Calculated properties

r2SCAN gives MgZn3 (space group R-3m, no. 166) a plasma energy of 6.00 eV, a r.m.s. Fermi speed of 9.35 ×10⁵ m/s, a bulk resistivity × electron mean free path of 14.1 ×10⁻¹⁶ Ω m², a lowest free-carrier plasma energy of 5.87 eV, a plasma frequency along the direction where it is highest of 6.24 eV and a product of resistivity and electron mean free path along the most favourable axis of 13.5 ×10⁻¹⁶ Ω m².
r2SCAN gives V6Mo5Si (space group Immm, no. 71) a plasma energy of 3.89 eV, a r.m.s. Fermi speed of 3.67 ×10⁵ m/s, a bulk resistivity × electron mean free path of 13.1 ×10⁻¹⁶ Ω m², a lowest free-carrier plasma energy of 3.53 eV, a plasma frequency along the direction where it is highest of 4.27 eV and a product of resistivity and electron mean free path along the most favourable axis of 10.5 ×10⁻¹⁶ Ω m².
r2SCAN predicts that Hf6PtSn2 (space group P-62m) has a plasma energy of 4.10 eV, a r.m.s. Fermi speed of 4.81 ×10⁵ m/s, a bulk resistivity × electron mean free path of 14.2 ×10⁻¹⁶ Ω m², a lowest free-carrier plasma energy of 2.03 eV, a plasma frequency along the direction where it is highest of 6.49 eV and a product of resistivity and electron mean free path along the most favourable axis of 5.78 ×10⁻¹⁶ Ω m².
r2SCAN gives CePd2Zn3 (space group P6/mmm, no. 191) a plasma energy of 5.34 eV, a r.m.s. Fermi speed of 5.46 ×10⁵ m/s, a bulk resistivity × electron mean free path of 10.5 ×10⁻¹⁶ Ω m², a lowest free-carrier plasma energy of 4.47 eV, a plasma frequency along the direction where it is highest of 6.74 eV and a product of resistivity and electron mean free path along the most favourable axis of 7.09 ×10⁻¹⁶ Ω m².